Calculated properties

[r²SCAN] CaS₄Sc₂ in Pnma, orthorhombic: rms atomic displacement of calcium per Cartesian direction at 0 K = 0.055 Å, rms atomic displacement of scandium per Cartesian direction at 0 K = 0.046 Å, rms atomic displacement of sulfur per Cartesian direction at 0 K = 0.051 Å
[r²SCAN] AsF₈K₂ in C2/m, monoclinic: valence band edge splitting ΔEv between spin channels = 0.48 eV, energy of the other spin channel's band edge above the conduction band minimum = 2.98 eV
[r²SCAN] TiMoPt2 in Pmmn: density ρ = 14.51 g/cc, energy relative to competing phases = 106 meV atom⁻¹, cohesion energy = 6.05 eV atom⁻¹, total density of states (TDOS) at EF = 0.48 per eV per atom
[r²SCAN] Al₂Ga₄O₉ in P3̄c1, trigonal: mean Bader basin volume V_Bader of Ga = 7.0 Å³, mean Bader basin volume V_Bader of Al = 3.2 Å³, mean Bader basin volume V_Bader of O = 11.6 Å³
[r²SCAN] MoW in Cm, monoclinic: ħω_p (intraband, unscreened) = 7.60 eV, lowest volume plasmon energy Ep = 10.72 eV, αs (opaque sample) = 36 %, visible light transmittance of a 10 nm film = 16 %, hyperbolic bandwidth = 0.00 eV, interband ε2 averaged over 800–2500 nm = 20
[r²SCAN] Mn₃V₂Zr in P4/mmm, tetragonal: color coordinate L* = 76, a* coordinate in CIELAB color space = 1, CIELAB b* = 0.00, chroma in the CIE L*a*b* colour space = 1
[r2SCAN+rVV10] I4/mmm Y2BiO2(101) on Ia-3 Y2O3(110): closest atomic contact across the interface = 2.12 Å, interface dipole (ID) = 0.23 eV
[GW (G₀W₀@r2SCAN)] Y3Mg2AlSi2O12 in I41/acd, start: r²SCAN: calculated bandgap = 6.8 eV